DFT results

CdZnS2 (space group P-4m2) was studied in DFT (r2SCAN), where its unit cell volume equals 88.84 Å³ and its number of formula units Z equals 1. Fe3Cu (space group Cmmm) was studied in EAM (force field), where its unit cell volume (8 atoms) equals 95.36 Å³. Within r2SCAN+rVV10, Nb2VS4 (space group Cc) is found to have a volume of the conventional unit cell of 485.0 Å³ and a number of formula units Z of 4. Al3BaZn (space group I4mm, no. 107) was studied in DFT (LDA), where its cell volume (Z = 2) equals 214.4 Å³.